Calculated properties

monoclinic AuZn5 (space group No. 11) by r2SCAN => unit cell volume (12 atoms) 178.7 Å³, volume per atom 14.89 Å³
CsGaH4 (space group F-43m) by vdW-DF-cx => unit cell volume (Z = 4) 476.9 Å³
cubic Li2CdSn (space group No. 216) by LDA => volume of the conventional unit cell 288.9 Å³, number of formula units Z 4
orthorhombic VO2 (space group No. 63) by r2SCAN+U => unit-cell volume 285.1 Å³, number of atoms in the cell 24, volume per atom 11.88 Å³
tetragonal ordered Sc0.6Ga0.4N (space group No. 119) by HSE06 => cell volume V 263.6 Å³, number of atoms in the cell 20
monoclinic Rb2TiBr4I2 (space group No. 12) by r2SCAN => volume of the conventional unit cell (Z = 2) 650.8 Å³, volume per atom 36.15 Å³
Rh6PtSn (space group C2/m) by r2SCAN => conventional cell volume 233.6 Å³, number of atoms in the cell 16
L12 NbRu3 (space group No. 221) by MACE-MPA-0 (machine-learned potential) => unit cell volume (4 atoms) 60.28 Å³
orthorhombic Gd3Pd5RhIn3 (space group No. 44) by PET-OMat-S (machine-learned potential) => volume of the unit cell 477.2 Å³, number of formula units Z 2, volume per atom 19.88 Å³
rhombohedral AlB3As4 (space group No. 160) by GFN1-xTB (tight binding) => cell volume (hexagonal axes, 24 atoms) 360.7 Å³, volume per atom 15.03 Å³
hexagonal Li2NbN2 (space group No. 194) by r2SCAN => cell volume (10 atoms) 92.60 Å³
orthorhombic TaSi (space group No. 71) by AM05 => unit-cell volume 128.4 Å³, number of formula units Z 4
CsFeCl3F (space group Pmma) by r2SCAN+U => unit cell volume 301.3 Å³, number of atoms in the cell 12
WMo3Te8 (space group P-6m2) by rev-vdW-DF2 => conventional cell volume 304.5 Å³, number of formula units Z 1
tetrahedrite Cu12Sb4S13 by OFR2 => volume of the conventional unit cell (58 atoms) 1070 Å³
tetragonal CoPt6Si (space group No. 123) by LDA => volume of the unit cell (Z = 1) 112.4 Å³